First-principles data

Crystal; Space group; System; Theory; Remark; Result
ThCr2Si2-type RbCo2Se2; #139; (100) face, thickness t = 7.6 Å; HSE03; -; calculated band gap 0.00 eV
MgB12C2; Imma; -; r²SCAN+SOC; -; r2SCAN gap with the coupling 2.41 eV
CaAu2F8; #124; -; r²SCAN; -; "energy above hull 0.0 meV/atom; cohesive energy 3.53 eV/atom; density 5.49 g/cm³; formation energy with spin-orbit coupling -2.096 eV/atom"
Pb2Sn2Se2TeS; Cm; +0.8% uniaxial strain along [010]; PBEsol; doubtful: this method may have relaxed the cell to another structure than the given one; lowest optical phonon at the zone centre (negative if imaginary) 24.68 cm⁻¹
SrPtSn; P213; -; r²SCAN+rVV10; -; formation energy -0.91 eV/atom
Li5ThP3; #63; -; r²SCAN; -; "energy above hull 50 meV/atom; cohesive energy 3.65 eV/atom; density 4.00 g/cm³; formation energy with spin-orbit coupling -0.989 eV/atom"
amorphous Ge5Si13As29S53 (at.%); -; -; a learned potential; -; "density 2.605 g/cm³; number density 34.106 atoms/nm³; mean coordination 2.657"
Pb3MgBr8; #166; -; r²SCAN+rVV10; -; "mean Bader charge (Pb) 1.18 e; mean Bader charge (Mg) 1.72 e; mean Bader charge (Br) -0.66 e"
NbV2Sb; #40; -; r²SCAN; -; hydrostatic bulk modulus 166 GPa
Zr2PdN; R3m; -; OFR2; -; "density of states within about 0.2 eV of the Fermi level 0.699 states/eV per atom; mean Fermi velocity 2.778 10⁵ m/s"
Ca2Pt2Cu; #71; -; r²SCAN; -; "elastic constant (C44) 26.2 GPa; elastic constant (C55) 26.1 GPa; elastic constant (C66) 52.9 GPa"
RuPdP; #216; -; PBEsol; -; "lowest optical phonon at the zone centre (negative if imaginary) 241.6 cm⁻¹; electron-phonon coupling constant λ 0.195; electrons' mean free path at 300 K 18.98 nm"
h-boron nitride; -; defect pair of a boron antisite on the nitrogen site and the hydrogen interstitial; HSE06; -; "binding energy (positive if they attract) (Fermi level at mid-gap) 2.29 eV; binding energy (positive if they attract) (Fermi level at the conduction band's bottom) -0.26 eV; binding energy (positive if they attract) (between neutral defects) 3.13 eV"
CaTaN2; #166; (10-14) face; r²SCAN; -; work function 1.86 eV
trigonal Ti2O(0001)/fcc Au(111) interface, fit 2; -; -; r²SCAN+rVV10; -; "work of separation 4.36 J/m²; shortest distance across 2.71 Å; contact potential -0.490 eV"
ScZn2Ga2; #139; -; PBEsol; -; "density of states within about 0.2 eV of the Fermi level 0.231 states/eV per atom; shear modulus (Hill average) 50.63 GPa; Young's modulus (Hill average) 128.1 GPa; elastic constant C11 144.7 GPa; elastic constant C12 57.55 GPa; elastic constant C13 59.29 GPa"
CaPdBi; #216; -; r²SCAN-L; -; "density of states within about 0.2 eV of the Fermi level 0.721 states/eV per atom; mean Fermi velocity 4.676 10⁵ m/s"
C6H20CuN4O6; #2; -; r²SCAN+rVV10 shifted to the HSE06 gap; -; "refractive index at long wavelengths 1.56; electronic permittivity 2.44; refractive index at 589 nm 1.58; birefringence at long wavelengths 0.104; birefringence at 589 nm 0.111; Abbe number 63"
BiMn2O2(PO4); #62; absolute temperature 300 K; r²SCAN+U; -; cubic forces at classical thermal displacements percent of harmonic 15
La4Ni3Ag; #25; -; r²SCAN; -; "unscreened plasma energy of free electrons 3.59 eV; least unscreened plasma energy over polarisations 3.20 eV; lowest plasmon 11.34 eV; plasmonic quality −ε1/ε2 at 633 nm 0.04; sunlight absorbed by an opaque piece 42 %; daylight through a 10 nm film 24 %"
La4SnBiO; #63; -; r²SCAN+rVV10; -; "elastic constant (C11) 110 GPa; elastic constant (C12) 37.8 GPa; elastic constant (C13) 23.5 GPa; elastic constant (C22) 112 GPa; elastic constant (C23) 35.4 GPa; elastic constant (C33) 118 GPa"
Mg2ZnN2; C2/m; at 600 K; r²SCAN; -; "lattice thermal conductivity (a) 4.1 W/(m K); lattice thermal conductivity (b) 4.5 W/(m K); lattice thermal conductivity (c) 4.2 W/(m K)"
Tl2HgPuCl6; #146; -; r²SCAN+rVV10; -; "energy above hull 165 meV/atom; cohesive energy 3.21 eV/atom; density 5.09 g/cm³; formation energy with spin-orbit coupling -1.475 eV/atom"
La3RhIn3Si2; P-62m; -; r²SCAN; -; states at the Fermi level 0.28 per eV per atom
Sc7C5; #12; (10-2) face, outermost layer C, subsurface C and Sc; r²SCAN; -; surface energy 1.11 J/m2
ErNiGe3; #65; -; r²SCAN; -; "interband ε2 (0.5 eV) 31; interband ε2 (0.75 eV) 27; interband ε2 (1 eV) 21; interband ε2 (1.25 eV) 26; interband ε2 (1.5 eV) 25; interband ε2 (2 eV) 21"
C2H7N3S; #14; -; r²SCAN+SOC; -; r2SCAN gap with the coupling 4.11 eV
tetragonal BaCu2O2(001)/cubic Na2Se(111); -; -; r²SCAN+rVV10 with HSE06 band edges; -; "valence offset (film less substrate) 0.91 eV; conduction offset (film less substrate) 0.54 eV"
NbTa3C2; C2/m; +3% biaxial strain in the (001) plane, other dimensions held; MACE-MPA-0 (machine-learned potential); -; "energy relative to the unstrained cell 45.41 meV/atom; mean in-plane stress, positive in tension 15.78 GPa"
InTaS2; #194; -; r²SCAN+rVV10; -; "wavelength (dip in reflectance) 600 nm; reflectance (dip in reflectance) 32 %"
LiTiCoSi; #216; -; r²SCAN; -; "nearest neighbours (Li–Si) 2.47 Å; nearest neighbours (Li–Ti) 2.47 Å; nearest neighbours (Ti–Co) 2.47 Å"
WGe2 (tungsten digermanide); #139; nickel dopant on a germanium site, Ni doping level: 10%; r²SCAN; -; "lattice constant a 3.291 Å; lattice constant c 8.215 Å; mean distance from the doped site to its 10 nearest neighbours 2.657 Å; change in volume per atom -1.474 %"